First-principles data

1. tetragonal BaPdPbSi2 (I4mm, #107), lattice fixed to that of BaPdGeSi2: HSE06 calculated band-gap energy 0.0 eV
2. Cs2RbSr2Br7 (I4/mmm): r2SCAN+rVV10 calculated band-gap energy 4.7 eV
3. orthorhombic NiNTe (Immm, #71): HSE06 calculated band-gap energy 0.0 eV
4. orthorhombic Gd2TeSe2 (Immm, #71): HSE06 calculated band-gap energy 2.1 eV
5. trigonal W2MoSiC4 (P3m1, #156), biaxially strained by -2% in the (0001) plane: r²SCAN calculated band-gap energy 0.0 eV
6. Cu2MoSe4 (I-42m): an optimally tuned hybrid with spin-orbit coupling calculated band-gap energy 1.6 eV
7. cubic Sn3P4 (P-43m, #215): DD-RSH-CAM with spin-orbit coupling calculated band-gap energy 1.5 eV
8. triclinic C28H32N16 (P-1, #2): r2SCAN+rVV10 calculated band-gap energy 3.7 eV
9. Ag6Al, (101)-oriented film, roughly 9 Å in thickness, a {771} face of the cubic parent, outermost silver substituted with copper: HSE06 calculated band-gap energy 0.0 eV
10. ScTa2(P2O7)3 (P21/c): HSE06 calculated band-gap energy 0.0 eV
11. monoclinic BeAg2I3Br (Cm, #8): HSE06 calculated band-gap energy 3.6 eV
12. tetragonal ScPtNi2 (P4/mmm, #123), at p = 10 GPa: PBEsol+SOC calculated band-gap energy 0.0 eV
13. trigonal Pt2InSe3 (P-3m1, #164): HSE06 calculated band-gap energy 0.0 eV
14. triclinic C24H14O4 (P-1, #2): r2SCAN+rVV10 calculated band-gap energy 2.4 eV
15. cubic Sc12Co6Ru (Im-3, #204): r²SCAN calculated band-gap energy 0.0 eV
16. cubic ordered Ba0.75Sr0.25O (Pm-3m, #221): GW (G0W0 from r2SCAN) calculated band-gap energy 4.0 eV